{"formula": "Al3Ru", "sg": "R-3m, #166", "xc": "PBEsol", "volume of the unit cell (hexagonal axes) [Å³]": 180.9, "number of formula units Z": 3, "volume per atom [Å³]": 15.07}
{"formula": "hexagonal P4O10", "xc": "HSE06+D3", "volume of the unit cell (hexagonal axes, Z = 6) [Å³]": 1165, "volume per atom [Å³]": 13.87}
{"formula": "ZnPd14Mg", "sg": "P4/mmm, #123", "xc": "r²SCAN", "volume of the unit cell (16 atoms) [Å³]": 237.6, "volume per atom [Å³]": 14.85}
{"formula": "VSn2O4F", "sg": "P21/c, #14", "xc": "r²SCAN+rVV10", "volume of the unit cell (32 atoms) [Å³]": 425.3}
{"formula": "Sn3TeSe8", "sg": "R-3m", "xc": "HSE06+D3(BJ)", "volume of the unit cell (hexagonal axes, Z = 3) [Å³]": 908.2}
{"formula": "AlEuSi", "sg": "P63/mmc, #194", "xc": "r²SCAN", "volume of the unit cell [Å³]": 137.0, "number of atoms in the cell": 6, "volume per atom [Å³]": 22.84}
{"formula": "NbTi2C2", "sg": "C2/c, #15", "xc": "r²SCAN", "volume of the unit cell (Z = 4) [Å³]": 250.8, "volume per atom [Å³]": 12.54}
{"formula": "Ga4Al3As3Sb4", "sg": "R3m", "xc": "SOGGA11", "volume of the unit cell (hexagonal axes) [Å³]": 1108, "number of formula units Z": 3}
{"formula": "FeCo2Ni9", "sg": "P4/mmm", "xc": "r²SCAN", "volume of the unit cell (Z = 1) [Å³]": 128.5}
{"formula": "Sn4AuPd", "sg": "P4/mmm, #123", "xc": "SevenNet-l3i5 (machine-learned potential)", "volume of the unit cell [Å³]": 149.5, "number of atoms in the cell": 6}
{"formula": "SnZr2SiO8", "sg": "I-4m2, #119", "xc": "SevenNet-0 (machine-learned potential)", "volume of the unit cell (24 atoms) [Å³]": 300.6, "volume per atom [Å³]": 12.53}
{"formula": "Ta4WC5", "sg": "C2/m", "xc": "MACE-MPA-0 (machine-learned potential)", "volume of the unit cell [Å³]": 221.0, "number of atoms in the cell": 20}
{"formula": "Ni4Pt5", "sg": "I4/mmm", "xc": "r²SCAN", "volume of the unit cell (18 atoms) [Å³]": 242.1, "volume per atom [Å³]": 13.45}
{"formula": "hexagonal Laves phase Fe2Hf", "xc": "PBE", "volume of the unit cell (12 atoms) [Å³]": 171.5}
{"formula": "ZnMg3Se4", "sg": "R-3m, #166", "xc": "rev-vdW-DF2", "volume of the unit cell (hexagonal axes) [Å³]": 499.3, "number of formula units Z": 3}
{"formula": "MgLu3O", "sg": "Pm-3m", "xc": "LDA", "volume of the unit cell [Å³]": 96.59, "number of formula units Z": 1, "volume per atom [Å³]": 19.32}
{"formula": "rutile MgF2", "sg": "P42/mnm", "xc": "r²SCAN", "volume of the unit cell [Å³]": 64.56, "number of formula units Z": 2}
{"formula": "Sn2Si3Ge5", "sg": "Imm2, #44", "xc": "GFN1-xTB (tight binding)", "volume of the unit cell (20 atoms) [Å³]": 496.9}
{"formula": "Zn3Au2Ni", "sg": "P4/mmm, #123", "xc": "optPBE-vdW", "volume of the unit cell (6 atoms) [Å³]": 90.46}
{"formula": "HgPb2S2Cl2", "sg": "C2/m, #12", "xc": "SevenNet-l3i5 (machine-learned potential)", "volume of the unit cell [Å³]": 452.5, "number of formula units Z": 2}
{"formula": "AuCuCl6", "sg": "R-3", "xc": "rev-vdW-DF2", "volume of the unit cell (hexagonal axes) [Å³]": 525.8, "number of atoms in the cell": 24, "volume per atom [Å³]": 21.91}
{"formula": "Zr4B3C", "sg": "Pm-3m, #221", "xc": "r²SCAN", "volume of the unit cell (Z = 1) [Å³]": 114.6}
{"formula": "Mn2CoZn", "sg": "P4mm", "xc": "PBEsol", "remark": "doubtful", "volume of the unit cell (Z = 1) [Å³]": 45.55}
{"formula": "InAlS3", "sg": "P63/mmc", "xc": "PBEsol", "volume of the unit cell [Å³]": 206.3, "number of formula units Z": 2}
{"formula": "ZrY2O5", "sg": "Pnma, #62", "xc": "HSEsol", "volume of the unit cell (Z = 4) [Å³]": 365.8}
{"formula": "Ba4SeTe3", "sg": "Cmmm, #65", "xc": "SevenNet-l3i5 (machine-learned potential)", "volume of the unit cell [Å³]": 676.7, "number of formula units Z": 2, "volume per atom [Å³]": 42.29}
{"formula": "AlY3N4", "sg": "P-43m, #215", "xc": "RPBE", "volume of the unit cell [Å³]": 132.1, "number of atoms in the cell": 8, "volume per atom [Å³]": 16.51}
{"formula": "FrGeCl3", "sg": "R3m", "xc": "r²SCAN+rVV10", "volume of the unit cell (hexagonal axes) [Å³]": 471.9, "number of atoms in the cell": 15}
{"formula": "Hf3SSe3Te2", "sg": "P3m1, #156", "xc": "HSE06+D3(BJ)", "volume of the unit cell (9 atoms) [Å³]": 222.8, "volume per atom [Å³]": 24.76}
{"formula": "CrNiO4", "sg": "Cmcm, #63", "xc": "PBEsol", "volume of the unit cell [Å³]": 265.9, "number of formula units Z": 4}
{"formula": "CrLiCs2Cl6", "sg": "P-3m1, #164", "xc": "r²SCAN+rVV10", "volume of the unit cell [Å³]": 261.4, "number of formula units Z": 1}
{"formula": "Rb2TeO2F4", "sg": "I4/m, #87", "xc": "CAM-B3LYP", "volume of the unit cell [Å³]": 357.1, "number of atoms in the cell": 18}